{"compound": "La5Al9", "space_group": "R-3m", "method": "DFT-r2SCAN", "DOS at EF [per eV per atom]": 0.67}